r2SCAN+rVV10 gives BrCaGe (space group R-3m) a cell volume per atom of 27.0 Å³/atom.
r2SCAN+rVV10 predicts that indium aluminum antimonide (InAlSb2) (space group I-42d) has a cell volume per atom of 31.7 Å³/atom.